Simulation summary

compound  symmetry  method  result
orthorhombic FeRu5Al6  Immm, #71  r2SCAN meta-GGA  Fe 3d partial density of states at the Fermi level per eV per Fe atom 0.39; Ru 4d partial density of states at the Fermi level per eV per Ru atom 0.42; Al 3p partial density of states at the Fermi level per eV per Al atom 0.12
tetragonal Pd4Au3Ge  I4/mmm, #139  r2SCAN meta-GGA  Pd 4d partial density of states at the Fermi level per eV per Pd atom 0.33; Au 5d partial density of states at the Fermi level per eV per Au atom 0.15; Ge 4s partial density of states at the Fermi level per eV per Ge atom 0.065; Ge 4p partial density of states at the Fermi level per eV per Ge atom 0.59